{"compound": "Ta2V0.25Co0.75O6", "space_group": "P4_2/mnm", "system": "random solid solution", "method": "HSE06", "computed VBM–CBM gap [eV]": 1.63}
{"compound": "ReCrO4", "space_group": "C2/m", "method": "r2SCAN+U", "computed VBM–CBM gap [eV]": 0.00}